Simulation summary

- Mg2SnGe2O8 (C2/m): HSE06 volume of the conventional unit cell 283.0 Å³, number of atoms in the cell 26, volume per atom 10.88 Å³
- PtCsFrH₂ (I4mm, no. 107): r2SCAN cell volume (Z = 2) 271.0 Å³
- CuAlF6 (R-3): PBEsol cell volume V (hexagonal axes, Z = 3) 260.9 Å³
- ordered Ta₀.₅Nb₀.₅O₂ (Cmmm, no. 65): PBEsol unit cell volume (12 atoms) 139.8 Å³
- MgK₂SiSe₄ (I4̄2m, no. 121): r2SCAN+rVV10 cell volume 415.7 Å³, number of formula units Z 2, volume per atom 25.98 Å³
- Ir₃Ta₃Ge₂Si (P6̄2m, no. 189): r2SCAN unit cell volume (9 atoms) 137.3 Å³
- HfRbF₅ (P1̄, no. 2): PBE0 conventional cell volume (42 atoms) 616.1 Å³, volume per atom 14.67 Å³
- Ti3SnC (Pm-3m): GAM volume of the conventional unit cell 75.34 Å³, number of formula units Z 1